Within r²SCAN, ordered AlP0.6Sb0.4 (space group R3m, #160) is found to have a lowest optical phonon at the zone centre (negative if imaginary) of 44.89 cm⁻¹.
Within PBEsol, MoO4Sn (space group P213, #198) (+3% biaxial strain in the (001) plane) is found to have a lowest optical phonon at the zone centre (negative if imaginary) of 36.13 cm⁻¹, a mean electronic relative permittivity of 4.516 and a long-wavelength refractive index (mean over directions) of 2.125.